According to DFT (r2SCAN), Rb$_2$HfO$_2$(O$_2$) (C2/c) has a unit-cell volume of 501.5 Å³ and a number of formula units Z of 4.
According to DFT (r2SCAN), NaScPBr (R3m) has a unit-cell volume (hexagonal axes) of 280.1 Å³ and a number of formula units Z of 3.